First-principles data

MnRu3 in P63/mmc; DFT (r2SCAN); energy above the hull (EAH): 35 meV/atom; cohesive energy: 5.56 eV atom⁻¹; D(EF): 0.71 per eV per atom; Sommerfeld constant without mass enhancement: 6.64 mJ/(mol K²); crystal density: 11.03 g cm⁻³